Simulation summary

According to r²SCAN, HfTiN (space group Cmmm) has a nearest-neighbour bond length d(Ti–N) of 2.10 Å and a nearest-neighbour bond length d(Hf–N) of 2.19 Å.
At the r²SCAN level, Rh2TaGa (space group I4/mmm) shows a nearest-neighbour bond length d(Rh–Ga) of 2.71 Å and a nearest-neighbour bond length d(Rh–Ta) of 2.71 Å.
According to r²SCAN, Mg2Ni3Sn3 (space group P6_3/mcm) has a nearest-neighbour bond length d(Ni–Sn) of 2.54 Å and a nearest-neighbour bond length d(Mg–Ni) of 2.77 Å.
At the r²SCAN level, Sc2Zn (space group Cmcm) shows a nearest-neighbour bond length d(Sc–Zn) of 2.83 Å.
At the r²SCAN level, Sc5ZrIn2 (space group Pbam) shows a nearest-neighbour bond length d(Sc–In) of 3.18 Å and a nearest-neighbour bond length d(Sc–Zr) of 3.18 Å.
According to r2SCAN+rVV10, Cs2PdCl2F2 (space group Cmmm) has a nearest-neighbour bond length d(Pd–F) of 1.98 Å, a nearest-neighbour bond length d(Pd–Cl) of 2.31 Å and a nearest-neighbour bond length d(Cs–F) of 3.04 Å.
At the r²SCAN level, KTi(CO3)(PO4) (space group P2_1) shows a nearest-neighbour bond length d(C–O) of 1.23 Å, a nearest-neighbour bond length d(P–O) of 1.52 Å, a nearest-neighbour bond length d(Ti–O) of 1.90 Å and a nearest-neighbour bond length d(K–O) of 2.84 Å.
According to r²SCAN, Ni2ZnGa2 (space group P4/mbm) has a nearest-neighbour bond length d(Ni–Ga) of 2.40 Å and a nearest-neighbour bond length d(Ni–Zn) of 2.52 Å.
At the r2SCAN+U level, Ce6PuO12 (space group R-3) shows a nearest-neighbour bond length d(Pu–O) of 2.24 Å and a nearest-neighbour bond length d(Ce–O) of 2.30 Å.
According to r²SCAN, CaAu4In5 (space group C2/m) has a nearest-neighbour bond length d(Au–In) of 2.74 Å and a nearest-neighbour bond length d(Ca–Au) of 3.00 Å.
At the r²SCAN level, Hf5Mn7 (space group P-3m1) shows a dNN(Mn–Mn) of 2.51 Å, a nearest-neighbour bond length d(Hf–Mn) of 2.71 Å and a dNN(Hf–Hf) of 3.07 Å.
According to r²SCAN, LiNpO2(AsO4) (space group P-1) has a nearest-neighbour bond length d(As–O) of 1.67 Å, a nearest-neighbour bond length d(Np–O) of 1.77 Å and a nearest-neighbour bond length d(Li–O) of 2.01 Å.
According to r2SCAN+rVV10, elpasolite Cs2NaYbCl6 has a nearest-neighbour bond length d(Yb–Cl) of 2.58 Å, a nearest-neighbour bond length d(Na–Cl) of 2.70 Å and a nearest-neighbour bond length d(Cs–Cl) of 3.74 Å.
At the r²SCAN level, Ti4TaIr (space group C2/m) shows a nearest-neighbour bond length d(Ti–Ir) of 2.64 Å and a nearest-neighbour bond length d(Ti–Ta) of 2.78 Å.
At the r²SCAN level, Mg5AuZn4 (space group P4/mmm) shows a nearest-neighbour bond length d(Mg–Au) of 2.81 Å and a nearest-neighbour bond length d(Mg–Zn) of 2.83 Å.
At the r2SCAN+rVV10 level, CsUTiSe5 (space group Pmma) shows a nearest-neighbour bond length d(Ti–Se) of 2.56 Å, a dNN(Se–Se) of 2.86 Å, a nearest-neighbour bond length d(U–Se) of 2.87 Å and a nearest-neighbour bond length d(Cs–Se) of 3.68 Å.
At the r²SCAN level, Sc6Rh5Zn (space group Immm) shows a nearest-neighbour bond length d(Sc–Rh) of 2.77 Å and a nearest-neighbour bond length d(Sc–Zn) of 2.81 Å.
According to r²SCAN, Nb2VGe6 (space group C222) has a nearest-neighbour bond length d(V–Ge) of 2.61 Å, a dNN(Ge–Ge) of 2.62 Å and a nearest-neighbour bond length d(Nb–Ge) of 2.67 Å.
According to r2SCAN+U, Fe17InO24 (space group Imm2) has a nearest-neighbour bond length d(Fe–O) of 1.87 Å and a nearest-neighbour bond length d(In–O) of 2.05 Å.
According to r²SCAN, TaNb2W5 (space group I4/mmm) has a nearest-neighbour bond length d(Ta–W) of 2.77 Å, a dNN(W–W) of 2.77 Å and a nearest-neighbour bond length d(Nb–W) of 2.79 Å.
At the r²SCAN level, La6Ir3Sb (space group P21/m) shows a nearest-neighbour bond length d(La–Ir) of 2.79 Å and a nearest-neighbour bond length d(La–Sb) of 3.32 Å.
At the r²SCAN level, NiCuAu (space group Cmcm) shows a nearest-neighbour bond length d(Ni–Cu) of 2.54 Å and a nearest-neighbour bond length d(Ni–Au) of 2.60 Å.
According to r²SCAN, SrYSi3 (space group Cmcm) has a dNN(Si–Si) of 2.31 Å, a nearest-neighbour bond length d(Y–Si) of 3.05 Å and a nearest-neighbour bond length d(Sr–Si) of 3.09 Å.
According to r²SCAN, Sr2LaSi6 (space group P6/mmm) has a dNN(Si–Si) of 2.37 Å, a nearest-neighbour bond length d(La–Si) of 3.29 Å and a nearest-neighbour bond length d(Sr–Si) of 3.30 Å.
At the r²SCAN level, Zr5Co2Ge (space group I4/mcm) shows a dNN(Co–Co) of 2.53 Å, a nearest-neighbour bond length d(Zr–Co) of 2.59 Å and a nearest-neighbour bond length d(Zr–Ge) of 2.87 Å.
At the r²SCAN level, Ca5Pt3 (space group I4/mcm) shows a nearest-neighbour bond length d(Ca–Pt) of 2.91 Å and a dNN(Pt–Pt) of 2.98 Å.
At the r2SCAN+rVV10 level, Na2PbNp3S8 (space group R3m) shows a nearest-neighbour bond length d(Np–S) of 2.65 Å, a nearest-neighbour bond length d(Na–S) of 2.74 Å and a nearest-neighbour bond length d(Pb–S) of 2.75 Å.
According to r2SCAN+rVV10, C10H14GeN6O4 (space group C2/c) has a nearest-neighbour bond length d(C–H) of 1.08 Å, a dNN(N–N) of 1.14 Å, a nearest-neighbour bond length d(C–O) of 1.29 Å and a nearest-neighbour bond length d(Ge–O) of 1.90 Å.
At the r²SCAN level, Ba2SrBi6Ta6O27 (space group Immm) shows a nearest-neighbour bond length d(Ta–O) of 1.86 Å, a nearest-neighbour bond length d(Bi–O) of 2.25 Å, a nearest-neighbour bond length d(Sr–O) of 2.67 Å and a nearest-neighbour bond length d(Ba–O) of 2.76 Å.
According to r2SCAN+rVV10, C13H14Cl2N2Zn (space group P2_1/m) has a nearest-neighbour bond length d(H–C) of 1.08 Å, a nearest-neighbour bond length d(N–C) of 1.34 Å, a dNN(C–C) of 1.38 Å, a nearest-neighbour bond length d(N–Zn) of 2.03 Å and a nearest-neighbour bond length d(Zn–Cl) of 2.24 Å.
According to r2SCAN+U, Na2V3F8 (space group C2/m) has a nearest-neighbour bond length d(V–F) of 2.05 Å and a nearest-neighbour bond length d(Na–F) of 2.24 Å.
According to r²SCAN, TiW3 (space group Fm-3m) has a nearest-neighbour bond length d(Ti–W) of 2.74 Å and a dNN(W–W) of 2.74 Å.